Q: What does r²SCAN+rVV10 with HSE06 band edges give for the rhombohedral Ag$_3$AsSe$_3$(11$\bar{2}$0)/rhombohedral NaN$_3$(01$\bar{1}$2) heterojunction?
A: The valence offset (film less substrate) is 1.65 eV and the conduction offset (film less substrate) is -2.24 eV.

Q: What does r²SCAN+rVV10 with HSE06 band edges give for the cubic CdSe(110)/polar orthorhombic ZrO$_2$(110) heterojunction?
A: The valence offset (film less substrate) is 1.96 eV and the conduction offset (film less substrate) is -2.15 eV.

Q: What does r²SCAN+rVV10 with HSE06 band edges give for the cubic CuI(110)/cubic LaAlO$_3$(110) heterojunction?
A: The valence offset (film less substrate) is 2.17 eV and the conduction offset (film less substrate) is -0.139 eV.

Q: What does r²SCAN+rVV10 with HSE06 band edges give for the orthorhombic ZrGeTe$_4$(010)/tetragonal SnO$_2$(100) heterojunction?
A: The valence offset (film less substrate) is 3.18 eV and the conduction offset (film less substrate) is 0.970 eV.

Task: estimate the r²SCAN+rVV10 with HSE06 band edges result for the InSe(0001) [P$\bar{6}$m2]/trigonal La$_2$O$_3$(0001) heterojunction.
Answer: valence offset (film less substrate) 0.58 eV and conduction offset (film less substrate) -3.59 eV

Task: estimate the r²SCAN+rVV10 with HSE06 band edges result for the tetragonal SrWO$_4$(112)/tetragonal CuAlSe$_2$(101) heterojunction.
Answer: valence offset (film less substrate) -3.44 eV and conduction offset (film less substrate) 0.20 eV

Q: What does r²SCAN+rVV10 with HSE06 band edges give for Pnnm PtO2(100) on Ibam Ba2ZnAs2(010)?
A: The valence offset (film less substrate) is -0.80 eV and the conduction offset (film less substrate) is 0.20 eV.

Q: What does r²SCAN+rVV10 with HSE06 band edges give for Pnma SrCaSi(100) on Fd-3m Si(111)?
A: The valence offset (film less substrate) is -0.160 eV and the conduction offset (film less substrate) is -0.434 eV.

Q: What does r²SCAN+rVV10 with HSE06 band edges give for the corundum-type Cr$_2$O$_3$(0001)/rhombohedral Al$_2$O$_3$(0001) heterojunction?
A: The valence offset (film less substrate) is 1.35 eV and the conduction offset (film less substrate) is -2.30 eV.

Q: What does r²SCAN+rVV10 give for the cubic GaAs(100)/tetragonal CdSnP$_2$(100) heterojunction, lattice match 3 (remark: not checked against measurements)?
A: The valence offset (film less substrate) is 0.25 eV and the conduction offset (film less substrate) is 0.34 eV.

Q: What does r²SCAN+rVV10 with HSE06 band edges give for I4/mmm KrF2(112) on P63/mmc WSe2(0001)?
A: The valence offset (film less substrate) is -4.24 eV and the conduction offset (film less substrate) is -1.01 eV.

Q: What does r²SCAN+rVV10 with HSE06 band edges give for the trigonal CaMg$_2$As$_2$(10$\bar{1}$1)/trigonal CaCd$_2$P$_2$(10$\bar{1}$1) heterojunction?
A: The valence offset (film less substrate) is -0.0633 eV and the conduction offset (film less substrate) is 0.161 eV.

Task: estimate the r²SCAN+rVV10 with HSE06 band edges result for the cubic Cu$_3$NbSe$_4$(110)/cubic CdS(110) heterojunction.
Answer: valence offset (film less substrate) 1.22 eV and conduction offset (film less substrate) 1.26 eV

Q: What does r²SCAN+rVV10 with HSE06 band edges give for the cubic CeO$_2$(111)/rhombohedral CrGeTe$_3$(0001) heterojunction?
A: The valence offset (film less substrate) is -1.63 eV.

Task: estimate the r²SCAN+rVV10 with HSE06 band edges result for the B1 LiF(100)/tetragonal NiF$_2$(110) heterojunction.
Answer: valence offset (film less substrate) -2.46 eV and conduction offset (film less substrate) 3.40 eV

Task: estimate the r²SCAN+rVV10 with HSE06 band edges result for the TiO$_2$(110) [P4$_2$/mnm]/cubic CdSe(110) heterojunction.
Answer: valence offset (film less substrate) -2.34 eV and conduction offset (film less substrate) -0.35 eV

Task: estimate the r²SCAN+rVV10 with HSE06 band edges result for the cubic CdTe(100)/cubic BaSe(100) heterojunction.
Answer: valence offset (film less substrate) 0.856 eV and conduction offset (film less substrate) -0.520 eV

Task: estimate the r²SCAN+rVV10 with HSE06 band edges result for the cubic K$_2$O(111)/cubic PoO$_2$(111) heterojunction.
Answer: valence offset (film less substrate) 2.42 eV and conduction offset (film less substrate) 3.47 eV

Task: estimate the r²SCAN+rVV10 with HSE06 band edges result for the orthorhombic Cu$_2$ZnSiS$_4$(010)/matlockite-type BaHCl(001) heterojunction.
Answer: valence offset (film less substrate) 0.717 eV and conduction offset (film less substrate) -1.02 eV

Task: estimate the r²SCAN+rVV10 with HSE06 band edges result for the trigonal Nd$_2$O$_2$Se(0001)/InSe(0001) [P$\bar{6}$m2] heterojunction (remark: 4f levels left out).
Answer: valence offset (film less substrate) 1.02 eV and conduction offset (film less substrate) 2.90 eV

Task: estimate the r²SCAN+rVV10 with HSE06 band edges result for the chalcopyrite MgGeP$_2$(001)/tetragonal BaTiO$_3$(100) heterojunction.
Answer: valence offset (film less substrate) 2.84 eV and conduction offset (film less substrate) 1.64 eV

Task: estimate the r²SCAN+rVV10 with HSE06 band edges result for the cubic NaBr(100)/orthorhombic Li$_2$PdO$_2$(001) heterojunction.
Answer: valence offset (film less substrate) -1.84 eV and conduction offset (film less substrate) 0.249 eV

Q: What does r²SCAN+rVV10 with dielectric-dependent hybrid r²SCAN band edges give for the cubic SiGe(110)/cubic AlP(110) heterojunction (remark: not checked against measurements)?
A: The valence offset (film less substrate) is 1.74 eV.

Q: What does r²SCAN+rVV10 with HSE06 band edges give for the rhombohedral Ca$_2$PI(0001)/α-CaF$_2$(111) heterojunction?
A: The valence offset (film less substrate) is 4.02 eV and the conduction offset (film less substrate) is -3.15 eV.